Formula  Space group  Theory  Result
TiWMoAl  F-43m  r2SCAN meta-GGA  unit cell volume (16 atoms) 248.6 Å³; volume per atom 15.54 Å³
Bi2VSbO8  I-4  AM05  cell volume V 320.9 Å³; number of atoms in the cell 24
LiGaS2  Pna21  DFT (PBE)  unit-cell volume (16 atoms) 329.8 Å³; volume per atom 20.61 Å³
CaAgAsO4  Cmcm  r2SCAN meta-GGA  cell volume V 388.1 Å³; number of formula units Z 4
LiFe(SeO4)2  C2/m  r²SCAN+U  unit-cell volume 292.1 Å³; number of atoms in the cell 24
Hf2Zr2TiN5  R-3m  SCAN  volume of the unit cell (hexagonal axes) 338.7 Å³; number of atoms in the cell 30
CdHgBe4S6  P3m1  r2SCAN meta-GGA  volume of the conventional unit cell 212.9 Å³; number of atoms in the cell 12
OsB  P-6m2  DFT-LDA  unit cell volume (2 atoms) 19.97 Å³; volume per atom 9.986 Å³
HfZrSe4  P-3m1  PET-OMAD-S+D3(BJ) (machine-learned potential)  unit cell volume 135.3 Å³; number of formula units Z 1
Ca2InGaO5  Cmc21  r2SCAN meta-GGA  cell volume (Z = 4) 463.0 Å³; volume per atom 12.86 Å³
La2Zn6Pb3Si  P-6m2  PET-OMat-S (machine-learned potential)  unit cell volume (Z = 1) 279.9 Å³
Li2BeSiO4  Pc  r2SCAN meta-GGA  unit cell volume 140.6 Å³; number of atoms in the cell 16